{"compound": "amorphous ZrO2", "system": "S on Zr's site", "method": "HSE06 hybrid DFT", "remark": "this method failed its lab check; a learned potential made the glass", "standard deviation over sites of the transition level above valence band (+2/+1) [eV]": 0.38, "standard deviation over sites of the transition level above valence band (+1/0) [eV]": 0.29, "standard deviation over sites of the transition level above valence band (0/-1) [eV]": 0.26, "standard deviation over sites of the transition level above valence band (+2/0) [eV]": 0.31}